With r²SCAN, we obtain for ScNi5In7 (space group Imm2) a mean Bader charge (Sc) of 1.48 e, a mean Bader charge (Ni) of -0.38 e and a mean Bader charge (In) of 0.06 e.
Calculations on NaSH·H2O (space group C2/m) with r2SCAN+SOC yield a valence spin splitting of 0.00 meV, a valence spin splitting coefficient α of 0.00 eV Å, a conduction spin splitting of 0.00 meV and a conduction spin splitting coefficient α of 0.00 eV Å.
With r2SCAN shifted to the HSE06 gap, we obtain for CaCuSiO4·H2O (space group P21/c, No. 14) a refractive index at 589 nm (at 25° from a) of 1.70, a refractive index at 589 nm (along b) of 1.72 and a refractive index at 589 nm (at 38° from c) of 1.73. In the lab, it shows a refractive index of 1.717 (stringhamite, at 589 nm, middle principal value).
With r2SCAN+D3(BJ), we obtain for GaClBrI (space group P21/m) (remark: without LO-TO splitting) a top optical phonon of 405 cm⁻¹.
Calculations on RbO(001) on top of GaAs(100) with r2SCAN+rVV10 yield a work of separation of 0.349 J/m², a shortest distance across of 3.65 Å and an interface dipole of -2.50 eV.
Calculations on Pt4Ge3Sb2Te3 (space group P1) with r2SCAN+rVV10 yield a shear modulus of 73 GPa and a Young's modulus of 182 GPa.
Calculations on In4AuTi5 (space group P4/mmm, No. 123) with r²SCAN yield a calculated band gap of 0.00 eV.
With r²SCAN, we obtain for pyrostilpnite (Ag3SbS3) a density of 5.78 g/cm³, an energy above competing phases of -13 meV/atom and a cohesive energy of 3.08 eV/atom. In experiments on Ag3SbS3 (P21/c), the density is 5.94 g/cm³ (pyrostilpnite, specific gravity, small natural crystal aggregate).